Simulation summary

Crystal & Space group & Functional & Result \\
\hline
TiAlLiO4 & Imma, No. 74 & r2SCAN & mean atomic volume 9.8 A^3/atom \\
Pd7MnCa2P3 & I-4m2, No. 119 & r2SCAN & compression modulus 128 GPa \\